Calculated properties

PBEsol run on niobium nitride Nb₄N₃ (#166) finished: unit cell volume (hexagonal axes, Z = 3) = 247.0 Å³, volume per atom = 11.76 Å³
r2SCAN run on niobium zinc nitride Nb₃Zn₃N (#227) finished: unit cell volume = 1569 Å³, number of atoms in the cell = 112
PBE run on tantalum niobium sulfide Ta₃NbS₁₀ (#25) finished: unit cell volume = 320.1 Å³, number of formula units Z = 1, volume per atom = 22.86 Å³
HSE06 run on potassium platinum phosphide K₂PtP₂ (#63) finished: unit cell volume = 539.3 Å³, number of formula units Z = 4
r²SCAN+rVV10 run on cesium cobalt iodide Cs₄Co₃I₁₂ (#14) finished: unit cell volume = 1439 Å³, number of formula units Z = 2
SevenNet-l3i5+D3(BJ) (machine-learned potential) run on Rb2KAsCl5F (I4mm) finished: unit cell volume = 581.3 Å³, number of atoms in the cell = 20, volume per atom = 29.06 Å³
r²SCAN+rVV10 run on Ba₂Mg₃As₂Te₂ (#10) finished: unit cell volume (Z = 2) = 573.8 Å³, volume per atom = 31.88 Å³
r2SCAN run on CrIr2Pd (R-3m) finished: unit cell volume (hexagonal axes, 12 atoms) = 164.7 Å³
PBEsol run on 15R-zinc sulfide finished: unit cell volume (hexagonal axes, Z = 15) = 576.5 Å³
PET-OMat-S (machine-learned potential) run on TaFeIr₂ intermetallic (#119) (remark: not the ground state) finished: unit cell volume = 116.0 Å³, number of atoms in the cell = 8
PBEsol run on MoRu3Si2 (P4/mmm) finished: unit cell volume = 77.70 Å³, number of formula units Z = 1
r2SCAN run on Zr₃Ti₂Ag intermetallic (#123) finished: unit cell volume = 121.2 Å³, number of formula units Z = 1